Calculated properties

r2SCAN+U+rVV10 predicts that Na3CrCl5 (Cmmm) has a conventional cell volume (Z = 4) of 850.7 Å³.